Calculated properties

formula; space group; case; method; remark; result; measured
FeB-type hafnium monosilicide; -; -; r2SCAN meta-GGA; metallic, and in good metals electrons carry most of the heat; "electronic thermal conductivity by Wiedemann Franz at 300 K 41 W/(m K); bulk over shear modulus 1.54; longitudinal sound speed 5.42 km/s; transverse sound speed 3.20 km/s; mean sound speed 3.54 km/s; Debye temperature 411 K; minimum lattice thermal conductivity 1.0 W/(m K)"; -
PdAu3; I4/mmm; -; r2SCAN meta-GGA; metallic, and in good metals electrons carry most of the heat; "electronic thermal conductivity by Wiedemann Franz at 300 K 290 W/(m K); bulk over shear modulus 5.62; longitudinal sound speed 3.40 km/s; transverse sound speed 1.29 km/s; mean sound speed 1.46 km/s; Debye temperature 170 K; minimum lattice thermal conductivity 0.51 W/(m K)"; -
SrNb4O6; P4/mmm; at 300 K; r2SCAN meta-GGA; "metallic, and in good metals electrons carry most of the heat; the lattice part leaves out scattering by electrons, so may be too high"; "electronic thermal conductivity by Wiedemann Franz at 300 K 19 W/(m K); lattice thermal conductivity 5.3 W/(m K); isotopically pure lattice thermal conductivity 5.3 W/(m K); lattice thermal conductivity in 100 nm grains 4.6 W/(m K); lattice thermal diffusivity 2.0 mm²/s; isochoric heat capacity 2.60 MJ/(m³ K); heat capacity weighted anharmonic linewidth percent of frequency 2.8"; -
Ge3Te4; R-3m; -; r2SCAN+rVV10; "without scattering by electrons; metallic, and in good metals electrons carry most of the heat; the lattice part leaves out scattering by electrons, so may be too high"; "electronic thermal conductivity by Wiedemann Franz at 300 K (r2SCAN) 10.00 W/(m K); lattice thermal conductivity along c at 300 K by the Boltzmann equation in r2SCAN 0.56 W/(m K)"; -
Ta2Nb; I4/mmm; -; r2SCAN meta-GGA; metallic, and in good metals electrons carry most of the heat; "electronic thermal conductivity by Wiedemann Franz at 300 K (PBEsol) 48 W/(m K); bulk over shear modulus 3.50; longitudinal sound speed 4.37 km/s; transverse sound speed 1.99 km/s; mean sound speed 2.24 km/s; Debye temperature 254 K; minimum lattice thermal conductivity 0.68 W/(m K)"; -
Sc4AsS3; I4/mmm; -; r2SCAN meta-GGA; metallic, and in good metals electrons carry most of the heat; "electronic thermal conductivity by Wiedemann Franz at 300 K 27 W/(m K); bulk over shear modulus 1.65; longitudinal sound speed 6.80 km/s; transverse sound speed 3.94 km/s; mean sound speed 4.37 km/s; Debye temperature 493 K; minimum lattice thermal conductivity 1.2 W/(m K)"; -
NbRh2Pd; P4/mmm; -; r2SCAN meta-GGA; metallic, and in good metals electrons carry most of the heat; "electronic thermal conductivity by Wiedemann Franz at 300 K 37 W/(m K); bulk over shear modulus 2.08; longitudinal sound speed 6.03 km/s; transverse sound speed 3.26 km/s; mean sound speed 3.64 km/s; Debye temperature 442 K; minimum lattice thermal conductivity 1.2 W/(m K)"; -
Sc2CuAu2ZnAl2; P-4m2; -; r2SCAN meta-GGA; metallic, and in good metals electrons carry most of the heat; "electronic thermal conductivity by Wiedemann Franz at 300 K (PBEsol) 36 W/(m K); bulk over shear modulus 3.22; longitudinal sound speed 4.49 km/s; transverse sound speed 2.10 km/s; mean sound speed 2.37 km/s; Debye temperature 277 K; minimum lattice thermal conductivity 0.75 W/(m K)"; -
D019 MoIr3; -; -; r2SCAN meta-GGA; metallic, and in good metals electrons carry most of the heat; "electronic thermal conductivity by Wiedemann Franz at 300 K 50 W/(m K); bulk over shear modulus 1.81; longitudinal sound speed 5.73 km/s; transverse sound speed 3.23 km/s; mean sound speed 3.60 km/s; Debye temperature 440 K; minimum lattice thermal conductivity 1.1 W/(m K)"; -
Ca2Ni3Pt; R-3m; -; r2SCAN meta-GGA; metallic, and in good metals electrons carry most of the heat; "electronic thermal conductivity by Wiedemann Franz at 300 K 31 W/(m K); bulk over shear modulus 2.23; longitudinal sound speed 4.79 km/s; transverse sound speed 2.54 km/s; mean sound speed 2.84 km/s; Debye temperature 336 K; minimum lattice thermal conductivity 0.87 W/(m K)"; -
WPd6Zn; P4/mmm; -; r2SCAN meta-GGA; metallic, and in good metals electrons carry most of the heat; "electronic thermal conductivity by Wiedemann Franz at 300 K 17 W/(m K); bulk over shear modulus 2.31; longitudinal sound speed 5.00 km/s; transverse sound speed 2.62 km/s; mean sound speed 2.93 km/s; Debye temperature 356 K; minimum lattice thermal conductivity 0.95 W/(m K)"; -
Ir2MoGa; P4/mmm; -; r2SCAN meta-GGA; metallic, and in good metals electrons carry most of the heat; "electronic thermal conductivity by Wiedemann Franz at 300 K (PBEsol) 65 W/(m K); bulk over shear modulus 2.07; longitudinal sound speed 5.43 km/s; transverse sound speed 2.94 km/s; mean sound speed 3.28 km/s; Debye temperature 403 K; minimum lattice thermal conductivity 1.1 W/(m K)"; -
Mg2PtCu; Fm-3m; -; r2SCAN meta-GGA; metallic, and in good metals electrons carry most of the heat; "electronic thermal conductivity by Wiedemann Franz at 300 K 130 W/(m K); bulk over shear modulus 2.85; longitudinal sound speed 4.30 km/s; transverse sound speed 2.10 km/s; mean sound speed 2.36 km/s; Debye temperature 283 K; minimum lattice thermal conductivity 0.77 W/(m K)"; -
Ti3Ir2Ga3; P-62m; -; r2SCAN meta-GGA; metallic, and in good metals electrons carry most of the heat; "electronic thermal conductivity by Wiedemann Franz at 300 K 8.6 W/(m K); bulk over shear modulus 2.13; longitudinal sound speed 5.22 km/s; transverse sound speed 2.80 km/s; mean sound speed 3.13 km/s; Debye temperature 372 K; minimum lattice thermal conductivity 0.96 W/(m K)"; -
Ta2AlC MAX phase; P63/mmc; -; r2SCAN meta-GGA; metallic, and in good metals electrons carry most of the heat; "electronic thermal conductivity by Wiedemann Franz at 300 K 55 W/(m K); bulk over shear modulus 1.61; longitudinal sound speed 5.71 km/s; transverse sound speed 3.33 km/s; mean sound speed 3.69 km/s; Debye temperature 453 K; minimum lattice thermal conductivity 1.2 W/(m K)"; longitudinal speed of sound = 5350 m/s (211 MAX phase), transverse speed of sound = 3250 m/s, or 3.25 km/s (211 MAX phase), Debye temperature = 326 K (211 MAX phase, calorimetric)
AgAl5; P-1; -; r2SCAN meta-GGA; metallic, and in good metals electrons carry most of the heat; "electronic thermal conductivity by Wiedemann Franz at 300 K (PBEsol) 130 W/(m K); bulk over shear modulus 2.39; longitudinal sound speed 5.99 km/s; transverse sound speed 3.10 km/s; mean sound speed 3.47 km/s; Debye temperature 409 K; minimum lattice thermal conductivity 1.1 W/(m K)"; -